DFT results

Q: What does r2SCAN give for tetragonal Ru2ZrGa in P4/mmm?
A: The heat of formation is -0.57 eV/atom.

Q: What does r2SCAN give for hexagonal KZnP in P6_3/mmc?
A: The heat of formation is -0.59 eV/atom.

Task: estimate the r2SCAN result for Tl8Pb in I4/mmm.
Answer: heat of formation 0.01 eV/atom

Task: estimate the BLYP result for tetragonal Co2FeZn in P4/mmm.
Answer: heat of formation 0.01 eV/atom

Q: What does r2SCAN give for Y6IrCu2 in Immm?
A: The heat of formation is -0.32 eV/atom.

Task: estimate the PBEsol result for hexagonal Ni7CuIn4 in P-6m2.
Answer: heat of formation -0.04 eV/atom

Q: What does r2SCAN give for orthorhombic BaAgZrF7 in Pnma?
A: The heat of formation is -3.58 eV/atom.

Q: What does r2SCAN give for rhombohedral Cs2K2BeAs2 in R-3m?
A: The heat of formation is -0.55 eV/atom.